Nb2ReS4Se2 (space group P3m1, no. 156) by HSE06+D3(BJ) (remark: doubtful; another spin order may be lower) -> total magnetic moment 2.41 μB/formula unit
Ca4HfN4 (space group P-1, no. 2) by r²SCAN -> total magnetic moment 0.00 μB/formula unit